{"compound": "bixbyite-type V2O3", "experimental value": "V2O3 (R-3c): formation enthalpy -1228 kJ/mol, or -2.545 eV/atom (298 K)", "method": "r2SCAN meta-GGA", "energy of formation [eV/atom]": -2.63}
{"compound": "GaSc3N3As", "space_group": "P3m1", "method": "PET-MAD-S 1.6 (machine-learned potential)", "energy of formation [eV/atom]": -1.22}
{"compound": "HfZr4In", "space_group": "Cmmm", "method": "DFT (PBEsol)", "energy of formation [eV/atom]": -0.15}
{"compound": "TiSb12O20", "space_group": "I23", "method": "r2SCAN meta-GGA", "energy of formation [eV/atom]": -1.50}
{"compound": "SrPbCdO2Cl2", "space_group": "Cm", "method": "r2SCAN meta-GGA", "energy of formation [eV/atom]": -1.93}
{"compound": "Ca2AgFeO3Se", "space_group": "P4/nmm", "method": "r2SCAN meta-GGA", "energy of formation [eV/atom]": -2.05}
{"compound": "Rb2SiBrCl5", "space_group": "I4mm", "method": "r2SCAN+rVV10", "energy of formation [eV/atom]": -1.77}
{"compound": "In2Ga3N2Sb3", "space_group": "R3m", "method": "DFT-LDA", "remark": "doubtful: it includes the strain energy of another functional's geometry", "energy of formation [eV/atom]": 0.10}
{"compound": "NiCr2GeO6", "space_group": "R3", "method": "r2SCAN meta-GGA", "energy of formation [eV/atom]": -1.99}
{"compound": "LaAg2GaGe", "space_group": "P4/nmm", "method": "r2SCAN meta-GGA", "energy of formation [eV/atom]": -0.46}
{"compound": "CaB2O4", "space_group": "Pbcn", "experimental value": "formation enthalpy -2031 kJ/mol (298 K)", "method": "r2SCAN meta-GGA", "energy of formation [eV/atom]": -2.91}
{"compound": "Zr3CuAuIn", "space_group": "P4/mmm", "system": "1/1 superlattice", "method": "r2SCAN meta-GGA", "energy of formation [eV/atom]": -0.35}